DFT results

r2SCAN shifted to the HSE06 gap run on Rb2AcReN4 [Pmn21, #31] finished: onset of direct absorption at 1 per μm = 3.45 eV, theoretical onset above band gap = 0.44 eV, onset of direct absorption at 10 per μm = 3.68 eV, direct absorption at 589 nm = 0.00 per μm, efficiency of an ideal solar cell 0.5 μm thick by direct absorption = 1.6 %
r2SCAN+rVV10 shifted to the HSE06 gap run on Ra(OH)Cl·2H2O [P4/nmm, #129] finished: onset of direct absorption at 1 per μm = 6.45 eV, theoretical onset above band gap = 0.11 eV, onset of direct absorption at 10 per μm = 7.62 eV, direct absorption at 589 nm = 0.00 per μm, efficiency of an ideal solar cell 0.5 μm thick by direct absorption = 0.0 %
r2SCAN+U+rVV10 shifted to the HSE06 gap run on MnGe2Cl6 [C2/m, #12] finished: onset of direct absorption at 1 per μm = 3.98 eV, theoretical onset above band gap = 0.12 eV, onset of direct absorption at 10 per μm = 4.63 eV, direct absorption at 589 nm = 0.00 per μm, efficiency of an ideal solar cell 0.5 μm thick by direct absorption = 0.0 %
r2SCAN shifted to the HSE06 gap run on LaBi3O4Cl4 [Amm2, #38] finished: onset of direct absorption at 1 per μm = 4.06 eV, theoretical onset above band gap = 0.41 eV, onset of direct absorption at 10 per μm = 5.13 eV, direct absorption at 589 nm = 0.00 per μm, efficiency of an ideal solar cell 0.5 μm thick by direct absorption = 0.1 %
r2SCAN shifted to the HSE06 gap run on Na2YScO4 [P2/m] finished: onset of direct absorption at 1 per μm = 6.14 eV, theoretical onset above band gap = 0.32 eV, onset of direct absorption at 10 per μm = 6.39 eV, direct absorption at 589 nm = 0.00 per μm, efficiency of an ideal solar cell 0.5 μm thick by direct absorption = 0.0 %
r2SCAN+rVV10 shifted to the HSE06 gap run on C9H7NaO7 [P-1] finished: onset of direct absorption at 1 per μm = 4.43 eV, theoretical onset above band gap = 0.14 eV, onset of direct absorption at 10 per μm = 4.53 eV, direct absorption at 589 nm = 0.00 per μm, efficiency of an ideal solar cell 0.5 μm thick by direct absorption = 0.0 %
r2SCAN+U shifted to the HSE06 gap run on CeAl2CmO6 [Imm2, #44] finished: onset of direct absorption at 1 per μm = 3.90 eV, theoretical onset above band gap = 0.48 eV, onset of direct absorption at 10 per μm = 6.45 eV, direct absorption at 589 nm = 0.00 per μm, efficiency of an ideal solar cell 0.5 μm thick by direct absorption = 0.1 %
r2SCAN shifted to the HSE06 gap run on LaInTeO6 [P-31c, #163] finished: onset of direct absorption at 1 per μm = 5.30 eV, theoretical onset above band gap = 0.53 eV, onset of direct absorption at 10 per μm = 5.78 eV, direct absorption at 589 nm = 0.00 per μm, efficiency of an ideal solar cell 0.5 μm thick by direct absorption = 0.0 %
r2SCAN shifted to the HSE06 gap run on CsRe(H3PO4)(HPO4)2 [P-1, #2] finished: onset of direct absorption at 1 per μm = 3.34 eV, theoretical onset above band gap = 0.00 eV, onset of direct absorption at 10 per μm = 3.34 eV, direct absorption at 589 nm = 0.00 per μm, efficiency of an ideal solar cell 0.5 μm thick by direct absorption = 0.5 %
r2SCAN+rVV10 shifted to the HSE06 gap run on Rb3PrSm2Se6 [C2/m, #12] (remark: 4f levels left out) finished: onset of direct absorption at 1 per μm = 3.25 eV, theoretical onset above band gap = 0.60 eV, onset of direct absorption at 10 per μm = 3.36 eV, direct absorption at 589 nm = 0.00 per μm, efficiency of an ideal solar cell 0.5 μm thick by direct absorption = 2.0 %
r2SCAN shifted to the HSE06 gap run on Ba2InF7 [P21/c] finished: onset of direct absorption at 1 per μm = 7.62 eV, theoretical onset above band gap = 0.12 eV, onset of direct absorption at 10 per μm = 8.28 eV, direct absorption at 589 nm = 0.00 per μm, efficiency of an ideal solar cell 0.5 μm thick by direct absorption = 0.0 %
r2SCAN shifted to the HSE06 gap run on Li2UMo2O10 [P-1, #2] finished: onset of direct absorption at 1 per μm = 4.87 eV, theoretical onset above band gap = 0.25 eV, onset of direct absorption at 10 per μm = 5.14 eV, direct absorption at 589 nm = 0.00 per μm, efficiency of an ideal solar cell 0.5 μm thick by direct absorption = 0.0 %
r2SCAN shifted to the HSE06 gap run on Rb2TlAlO4 [I-4, #82] finished: onset of direct absorption at 1 per μm = 3.54 eV, theoretical onset above band gap = 0.22 eV, onset of direct absorption at 10 per μm = 3.99 eV, direct absorption at 589 nm = 0.00 per μm, efficiency of an ideal solar cell 0.5 μm thick by direct absorption = 1.0 %
r2SCAN shifted to the HSE06 gap + SOC run on CsPbGaF6 [P312, #149] finished: onset of direct absorption at 1 per μm = 5.76 eV, theoretical onset above band gap = 0.27 eV, onset of direct absorption at 10 per μm = 5.78 eV, direct absorption at 589 nm = 0.00 per μm, efficiency of an ideal solar cell 0.5 μm thick by direct absorption = 0.0 %
r2SCAN+rVV10 shifted to the HSE06 gap run on C14H14O2Se2 [P-1, #2] finished: onset of direct absorption at 1 per μm = 3.66 eV, theoretical onset above band gap = 0.28 eV, onset of direct absorption at 10 per μm = 3.97 eV, direct absorption at 589 nm = 0.00 per μm, efficiency of an ideal solar cell 0.5 μm thick by direct absorption = 0.9 %
r2SCAN shifted to the HSE06 gap run on BaSr2Ca2F10 [I4/mmm, #139] finished: onset of direct absorption at 1 per μm = 8.79 eV, theoretical onset above band gap = 0.15 eV, onset of direct absorption at 10 per μm = 9.73 eV, direct absorption at 589 nm = 0.00 per μm, efficiency of an ideal solar cell 0.5 μm thick by direct absorption = 0.0 %
r2SCAN shifted to the HSE06 gap run on Na3Ce2PrS6 [C2/m, #12] (remark: 4f levels left out) finished: onset of direct absorption at 1 per μm = 2.90 eV, theoretical onset above band gap = 0.06 eV, onset of direct absorption at 10 per μm = 5.31 eV, direct absorption at 589 nm = 0.00 per μm, efficiency of an ideal solar cell 0.5 μm thick by direct absorption = 5.0 %
r2SCAN+U+rVV10 shifted to the HSE06 gap run on PbMn2I6 [C2/m] finished: onset of direct absorption at 1 per μm = 3.75 eV, theoretical onset above band gap = 0.44 eV, onset of direct absorption at 10 per μm = 3.88 eV, direct absorption at 589 nm = 0.00 per μm, efficiency of an ideal solar cell 0.5 μm thick by direct absorption = 0.5 %
r2SCAN shifted to the HSE06 gap run on Cs2Mo4O13 [P-1, #2] finished: onset of direct absorption at 1 per μm = 4.63 eV, theoretical onset above band gap = 0.02 eV, onset of direct absorption at 10 per μm = 4.98 eV, direct absorption at 589 nm = 0.00 per μm, efficiency of an ideal solar cell 0.5 μm thick by direct absorption = 0.0 %
r2SCAN+rVV10 shifted to the HSE06 gap run on C12H11Cl2HgNO3 [P-1] finished: onset of direct absorption at 1 per μm = 3.45 eV, theoretical onset above band gap = 0.00 eV, direct absorption at 589 nm = 0.00 per μm, efficiency of an ideal solar cell 0.5 μm thick by direct absorption = 1.4 %
r2SCAN+U shifted to the HSE06 gap run on Cs3MnF6 [I4/mmm, #139] finished: onset of direct absorption at 1 per μm = 3.64 eV, theoretical onset above band gap = 0.18 eV, onset of direct absorption at 10 per μm = 6.94 eV, direct absorption at 589 nm = 0.00 per μm, efficiency of an ideal solar cell 0.5 μm thick by direct absorption = 0.5 %
r2SCAN+rVV10 shifted to the HSE06 gap run on RbSrPuBr6 [P-31c, #163] finished: onset of direct absorption at 1 per μm = 5.45 eV, theoretical onset above band gap = 1.91 eV, onset of direct absorption at 10 per μm = 6.12 eV, direct absorption at 589 nm = 0.00 per μm, efficiency of an ideal solar cell 0.5 μm thick by direct absorption = 0.1 %
r2SCAN+rVV10 shifted to the HSE06 gap run on Ga3HfCl7 [Cm, #8] finished: onset of direct absorption at 1 per μm = 3.61 eV, theoretical onset above band gap = 0.10 eV, onset of direct absorption at 10 per μm = 3.94 eV, direct absorption at 589 nm = 0.00 per μm, efficiency of an ideal solar cell 0.5 μm thick by direct absorption = 0.8 %
r2SCAN shifted to the HSE06 gap run on Sr2BiV3O11 [P-1, #2] finished: onset of direct absorption at 1 per μm = 4.08 eV, theoretical onset above band gap = 0.03 eV, onset of direct absorption at 10 per μm = 4.80 eV, direct absorption at 589 nm = 0.00 per μm, efficiency of an ideal solar cell 0.5 μm thick by direct absorption = 0.0 %
r2SCAN+rVV10 shifted to the HSE06 gap run on C5H11CuN3O3 [P-1, #2] finished: onset of direct absorption at 1 per μm = 4.47 eV, theoretical onset above band gap = 0.02 eV, onset of direct absorption at 10 per μm = 4.47 eV, direct absorption at 589 nm = 0.00 per μm, efficiency of an ideal solar cell 0.5 μm thick by direct absorption = 0.0 %
r2SCAN+rVV10 shifted to the HSE06 gap run on Ba2OSe [P4/nmm, #129] finished: onset of direct absorption at 1 per μm = 3.24 eV, theoretical onset above band gap = 0.21 eV, onset of direct absorption at 10 per μm = 3.98 eV, direct absorption at 589 nm = 0.00 per μm, efficiency of an ideal solar cell 0.5 μm thick by direct absorption = 2.4 %
r2SCAN+rVV10 shifted to the HSE06 gap run on KTl2BiBr6 [R3, #146] finished: onset of direct absorption at 1 per μm = 4.00 eV, theoretical onset above band gap = 0.04 eV, onset of direct absorption at 10 per μm = 4.28 eV, direct absorption at 589 nm = 0.00 per μm, efficiency of an ideal solar cell 0.5 μm thick by direct absorption = 0.0 %
r2SCAN shifted to the HSE06 gap run on MgTi2O5 [Cmc21, #36] finished: onset of direct absorption at 1 per μm = 4.60 eV, theoretical onset above band gap = 0.11 eV, onset of direct absorption at 10 per μm = 4.85 eV, direct absorption at 589 nm = 0.00 per μm, efficiency of an ideal solar cell 0.5 μm thick by direct absorption = 0.0 %
r2SCAN shifted to the HSE06 gap + SOC run on Li2YNpO6 [R-3, #148] finished: onset of direct absorption at 1 per μm = 2.89 eV, theoretical onset above band gap = 0.03 eV, onset of direct absorption at 10 per μm = 4.09 eV, direct absorption at 589 nm = 0.00 per μm, efficiency of an ideal solar cell 0.5 μm thick by direct absorption = 5.6 %
r2SCAN+U+rVV10 shifted to the HSE06 gap run on MnCl2 [P-3m1, #164] finished: onset of direct absorption at 1 per μm = 5.75 eV, theoretical onset above band gap = 1.10 eV, onset of direct absorption at 10 per μm = 6.48 eV, direct absorption at 589 nm = 0.00 per μm, efficiency of an ideal solar cell 0.5 μm thick by direct absorption = 0.0 %
r2SCAN+U+rVV10 shifted to the HSE06 gap run on NaFeCl3 [P21/m, #11] finished: onset of direct absorption at 1 per μm = 4.11 eV, theoretical onset above band gap = 0.35 eV, onset of direct absorption at 10 per μm = 5.17 eV, direct absorption at 589 nm = 0.00 per μm, efficiency of an ideal solar cell 0.5 μm thick by direct absorption = 0.2 %
r2SCAN+rVV10 shifted to the HSE06 gap run on K2IBr [R-3m, #166] finished: onset of direct absorption at 1 per μm = 4.98 eV, theoretical onset above band gap = 0.06 eV, onset of direct absorption at 10 per μm = 6.18 eV, direct absorption at 589 nm = 0.00 per μm, efficiency of an ideal solar cell 0.5 μm thick by direct absorption = 0.0 %